Within PBEsol+DMFT, Ti2Cu3Al (Cmmm) is found to have a γel of 22.656 mJ/(mol K²).

Within PBEsol+DMFT, BaRu2SiP (I4mm) is found to have a γel of 5.165 mJ/(mol K²).

Within PBEsol+DMFT, Se₄Sn₂Te₂V (P3m1, trigonal) is found to have a γel of 10.863 mJ/(mol K²).

NbO (Pm3̄m, cubic) (+1% isotropic strain within the (110) plane) was studied in PBEsol+DMFT, where its γel equals 2.742 mJ/(mol K²). Experimentally, unstrained NbO (ordered defect NaCl, Pm-3m) has a Sommerfeld coefficient of 2.48 mJ/(mol K²).

Within PBEsol+DMFT, AuC₂SV₄ (P6̄m2, hexagonal) is found to have a γel of 16.824 mJ/(mol K²).

NTi (P6̄2m, hexagonal) was studied in PBEsol+DMFT, where its γel equals 5.764 mJ/(mol K²). Measurements on NTi (B1, Fm-3m) find a Sommerfeld coefficient of 3.3 mJ/(mol K²) (low-temperature specific heat).

Within PBEsol+DMFT, FeB-type TiSi (Pnma) (-1% biaxial strain in the (001) plane) is found to have a γel of 1.448 mJ/(mol K²).

Within PBEsol+DMFT, Cd₆PtRh₂ (P3̄m1, trigonal) is found to have a γel of 8.739 mJ/(mol K²).